Computed values

Cs$_3$DyEr$_2$Se$_6$ (cesium dysprosium erbium selenide) (C2/m, #12)
functional: r2SCAN+rVV10
remark: 4f levels left out
formation energy relative to the convex hull: 1 meV per atom
density ρ: 6.04 g/cm3

Ba6MgAu3 (P21/m)
functional: r²SCAN
formation energy relative to the convex hull: 74 meV per atom
cohesive energy of the solid: 2.87 eV per atom
density ρ: 5.37 g/cm3
formation energy with SOC: -0.446 eV per atom

monoclinic double perovskite strontium cobalt tungstate
functional: r2SCAN+U
formation energy relative to the convex hull: 0.0 meV per atom
density ρ: 6.83 g/cm3

Y$_{12}$GaAl$_7$ intermetallic (I4/mcm, #140)
functional: r²SCAN
formation energy relative to the convex hull: 0.0 meV per atom
cohesive energy of the solid: 4.31 eV per atom
density ρ: 4.17 g/cm3

BaCa2GeBr8 (P2/m)
functional: r2SCAN+rVV10
formation energy relative to the convex hull: 66 meV per atom
cohesive energy of the solid: 3.74 eV per atom
density ρ: 3.81 g/cm3

NaLi$_3$Pb$_2$O$_6$ (sodium lithium lead oxide) (C2/m, #12)
functional: r²SCAN
formation energy relative to the convex hull: 16 meV per atom
cohesive energy of the solid: 3.92 eV per atom
density ρ: 6.68 g/cm3
formation energy with SOC: -1.506 eV per atom

LaO(OH) (P21/m)
functional: r²SCAN
formation energy relative to the convex hull: 0.0 meV per atom
cohesive energy of the solid: 5.76 eV per atom
density ρ: 5.31 g/cm3
experiment: density 5360 kg/m³ (monoclinic)

orthorhombic copper germanate (Pmma, #51)
functional: r2SCAN+U+rVV10
formation energy relative to the convex hull: 43 meV per atom
density ρ: 5.26 g/cm3
experiment: density 5.11 g/cm³

VCsSeS$_2$ (P$\bar{1}$, #2)
functional: r2SCAN+rVV10
formation energy relative to the convex hull: 4 meV per atom
cohesive energy of the solid: 4.09 eV per atom
density ρ: 3.90 g/cm3

NaTiF$_4$ (sodium titanium fluoride) (Pbcn, #60)
functional: r2SCAN+U
formation energy relative to the convex hull: 0.0 meV per atom
density ρ: 3.08 g/cm3

GaZrMoO$_6$ (gallium zirconium molybdenum oxide) (P4$_2$nm, #102)
functional: r2SCAN+U
formation energy relative to the convex hull: 61 meV per atom
density ρ: 5.75 g/cm3

C$_{20}$H$_{12}$Cl$_2$HgN$_2$ (P2/c, #13)
functional: r2SCAN+rVV10
formation energy relative to the convex hull: 339 meV per atom
cohesive energy of the solid: 5.20 eV per atom
density ρ: 2.07 g/cm3
formation energy with SOC: 0.075 eV per atom

BaMnMo$_2$O$_8$ (barium manganese molybdenum oxide) (R$\bar{3}$, #148)
functional: r2SCAN+U
formation energy relative to the convex hull: 81 meV per atom
density ρ: 4.79 g/cm3

ZnSnO$_2$ (zinc tin oxide) (C2/m, #12)
functional: r²SCAN
formation energy relative to the convex hull: 128 meV per atom
cohesive energy of the solid: 3.99 eV per atom
density ρ: 5.87 g/cm3
formation energy with SOC: -1.385 eV per atom

CsLiBeCl$_4$ (cesium lithium beryllium chloride) (P2$_1$/m, #11)
functional: r2SCAN+rVV10
formation energy relative to the convex hull: 18 meV per atom
cohesive energy of the solid: 3.70 eV per atom
density ρ: 2.85 g/cm3

NpNaP$_2$O$_7$ (C2, #5)
functional: r2SCAN+U
formation energy relative to the convex hull: 62 meV per atom
density ρ: 4.65 g/cm3